Calculated properties

At the r²SCAN level, Mn7Fe3 (space group P21) shows an electrons per atom (filled shells, Mn 3d) of 5.6, a band centre from the Fermi level (filled shells, Mn 3d) of -3.11 eV, an electrons per atom (filled shells, Fe 3d) of 6.8 and a band centre from the Fermi level (filled shells, Fe 3d) of -2.43 eV.
At the r²SCAN level, Co₂NbIn (space group Fm3̄m, No. 225) shows an electrons per atom (filled shells, Co 3d) of 7.8, a band centre from the Fermi level (filled shells, Co 3d) of -1.97 eV, an electrons per atom (filled shells, Nb 4d) of 4.4, a band centre from the Fermi level (filled shells, Nb 4d) of -2.65 eV, an electrons per atom (filled shells, In 5s) of 1.1 and a band centre from the Fermi level (filled shells, In 5s) of -6.98 eV.